Cr4V2C3P3 (#15); DFT (r2SCAN); unit cell volume 524.2 Å³; number of atoms in the cell 48
Ir4Sb4Te3S (#146); DFT (r2SCAN); volume of the conventional unit cell (hexagonal axes) 775.5 Å³; number of atoms in the cell 36
Al2Br3Cl3 (#157); r²SCAN+rVV10; unit cell volume 198.2 Å³; number of formula units Z 1; volume per atom 24.78 Å³
Al4PtNiCo6Ir4 (#69); DFT (r2SCAN) (remark: doubtful); conventional cell volume 821.0 Å³; number of formula units Z 4
Nb2VC2 (#71); DFT (r2SCAN); cell volume V (Z = 2) 121.3 Å³
AlN; TPSS; unit-cell volume 42.13 Å³; number of atoms in the cell 4
ZnSb2 (#96); DFT-PBEsol; unit cell volume (Z = 8) 732.5 Å³; volume per atom 30.52 Å³
TaLaN2O (#11); DFT-PBEsol; cell volume 172.4 Å³; number of formula units Z 2; volume per atom 17.24 Å³
MgAu (P42/mmc); DFT (r2SCAN); cell volume V (Z = 4) 139.6 Å³; volume per atom 17.45 Å³
CuZnPt2Mn4 (#21); DFT-PBEsol; volume of the conventional unit cell 208.7 Å³; number of formula units Z 2
IrGaFe2O6 (#73); r²SCAN+U; unit-cell volume (80 atoms) 839.2 Å³
AlCa2Sb (#38); LAK; unit cell volume 233.4 Å³; number of atoms in the cell 8